First-principles data

According to PBEsol, Zr3AlC [Pm-3m] has a volume of the conventional unit cell (Z = 1) of 90.17 Å³.
According to r²SCAN, hexagonal La2Fe2Cl [P63/mmc, #194] has a cell volume V (Z = 2) of 243.1 Å³ and a volume per atom of 24.31 Å³.
At the r²SCAN level, cubic MnCoRhGa [F-43m, #216] shows a conventional cell volume of 205.6 Å³ and a number of formula units Z of 4.
At the r2SCAN+U level, cubic RbPdVF6 [F-43m, #216] shows a unit cell volume of 561.2 Å³, a number of atoms in the cell of 36 and a volume per atom of 15.59 Å³.
According to r²SCAN, rhombohedral Ca3SO6 [R-3, #148] has a volume of the conventional unit cell (hexagonal axes) of 338.2 Å³ and a number of formula units Z of 3.
According to PBEsol, orthorhombic Ga4PAs3 [Amm2, #38] has a unit-cell volume of 351.8 Å³, a number of formula units Z of 2 and a volume per atom of 21.99 Å³.
At the TM level, Cs3TlF4 [R3m] shows a volume of the unit cell (hexagonal axes, 24 atoms) of 609.0 Å³.
At the rev-vdW-DF2 level, tetragonal ZnSnO2 [P4/nmm, #129] shows a unit cell volume of 120.9 Å³ and a number of formula units Z of 2.
At the PET-OMat (a learned potential that was trained on PBE), at its own relaxed structure and not DFT's level, cubic MgCu2 [Fd-3m, #227] shows a conventional cell volume (Z = 8) of 345.1 Å³ and a volume per atom of 14.38 Å³.
At the r²SCAN level, Mg2Rh3Si [P63/mmc] shows a volume of the conventional unit cell of 181.4 Å³ and a number of atoms in the cell of 12.
According to r²SCAN, rhombohedral RbScSe2 [R-3m, #166] has a conventional cell volume (hexagonal axes, 12 atoms) of 331.1 Å³.
At the r²SCAN level, monoclinic ZrMoO5 [C2/c, #15] shows a unit-cell volume (Z = 4) of 462.3 Å³ and a volume per atom of 16.51 Å³.
At the PBE level, cubic Nb3Ni3C [Fd-3m, #227] shows a conventional cell volume of 1480 Å³ and a number of formula units Z of 16.
According to r²SCAN, hexagonal Ni2SbTe [P-6m2, #187] has a volume of the unit cell (4 atoms) of 70.84 Å³.
According to r²SCAN, monoclinic Ti2SiGe [C2/m, #12] has a unit-cell volume of 244.5 Å³, a number of formula units Z of 4 and a volume per atom of 15.28 Å³.
According to r²SCAN, orthorhombic Sr2Ta2O7 [Cmcm, #63] has a unit cell volume of 616.4 Å³ and a number of atoms in the cell of 44.